Within r2SCAN, the Al$_{2}$CW$_{3}$(110) surface (P4$_{1}$32) is found to have a work function Φ of 4.40 eV.